Computed values

Within r2SCAN with HSE06 band edges, Pd on Ga's site in zinc-blende GaAs [F-43m] is found to have a unpaired electrons (charge 0) of 1 and a unpaired electrons (charge -2) of 1.

orthorhombic Y4IrSi3 [#25] was studied in r²SCAN, where its net spin moment (with spin-orbit coupling) equals 0.49 μB per formula unit.